[PET-OMat-S (machine-learned potential)] orthorhombic Ru-Co-Ni compound RuCoNi2 [Imm2]: volume of the conventional unit cell = 93.20 Å³, number of atoms in the cell = 8, volume per atom = 11.65 Å³
[r²SCAN] LaMg4Ir2 [P42/mnm]: volume of the conventional unit cell (Z = 2) = 285.0 Å³